According to DFT (r2SCAN), K3NaW2O8 (potassium sodium tungsten oxide) (C2/c, #15) has an effective mass of holes at 3° to the bc-plane normal of 8.1 m_0 and a b-axis hole effective mass of 10 m_0.
At the r2SCAN with HSE06 band edges level, S on P's site in Li4SrP2 (R-3m) (in the growth that favours it most) shows a formation energy at the VBM for charge state +1 of -0.94 eV and a formation energy at the VBM for charge state 0 of 0.68 eV.